Simulation summary

C12H18N4 in P21/c, no. 14 by r2SCAN+rVV10 → energy above hull 236 meV/atom, cohesive energy 4.51 eV/atom, density 1.27 g/cm³
HgSnI2 in R3m, no. 160 by r2SCAN+rVV10 → energy above hull 94 meV/atom, cohesive energy 2.08 eV/atom, density 5.93 g/cm³, formation energy with spin-orbit coupling -0.262 eV/atom
MnPO4 (manganic phosphate) in C2/c, no. 15 by r2SCAN+U → energy above hull 37 meV/atom, density 3.58 g/cm³; vs experiment: MnPO4 (purpurite, Pnma): density 3.4 g/cm³
AgGaTeS in I212121, no. 24 by r2SCAN+rVV10 → energy above hull 34 meV/atom, cohesive energy 3.37 eV/atom, density 5.55 g/cm³, formation energy with spin-orbit coupling -0.423 eV/atom
Cs2PaSeI5 in I4mm, no. 107 by r2SCAN+rVV10 → energy above hull 18 meV/atom, cohesive energy 3.51 eV/atom, density 5.10 g/cm³, formation energy with spin-orbit coupling -1.469 eV/atom
CsNa2Cl3 in Immm, no. 71 by r2SCAN+rVV10 → energy above hull 34 meV/atom, cohesive energy 3.34 eV/atom, density 2.75 g/cm³
Ge2ON2 in Cc, no. 9 by DFT (r2SCAN) → energy above hull 36 meV/atom, cohesive energy 4.66 eV/atom, density 4.74 g/cm³
C11H9Br3Cu2N2O2 in P-1 by r2SCAN+rVV10 → energy above hull 237 meV/atom, cohesive energy 4.81 eV/atom, density 2.69 g/cm³
C11H9F2NO2 in P-1 by r2SCAN+rVV10 → energy above hull 262 meV/atom, cohesive energy 5.10 eV/atom, density 1.61 g/cm³
CaScMo2O8 in I-4, no. 82 by r2SCAN+U → energy above hull 64 meV/atom, density 4.74 g/cm³
MgSb2Se4 in C2/m, no. 12 by r2SCAN+rVV10 → energy above hull 9 meV/atom, cohesive energy 3.22 eV/atom, density 4.88 g/cm³, formation energy with spin-orbit coupling -0.611 eV/atom
Mn2(SO4)3 (manganese(III) sulphate) in R-3, no. 148 by r2SCAN+U → energy above hull 14 meV/atom, density 3.03 g/cm³; vs experiment: density 3.24 g/cm³ (hexagonal)
Mg3Al7Si4O22 in Amm2, no. 38 by DFT (r2SCAN) → energy above hull 52 meV/atom, cohesive energy 6.18 eV/atom, density 3.25 g/cm³
CuRhSiS4 in Imma, no. 74 by DFT (r2SCAN) → energy above hull 0.0 meV/atom, cohesive energy 4.38 eV/atom, density 4.64 g/cm³
C18H12CuIN6S2 in P-1, no. 2 by r2SCAN+rVV10 → energy above hull 252 meV/atom, cohesive energy 5.13 eV/atom, density 1.93 g/cm³, formation energy with spin-orbit coupling 0.052 eV/atom
C10H18FN7STe in P-1 by r2SCAN+rVV10 → energy above hull 324 meV/atom, cohesive energy 4.21 eV/atom, density 1.81 g/cm³, formation energy with spin-orbit coupling -0.020 eV/atom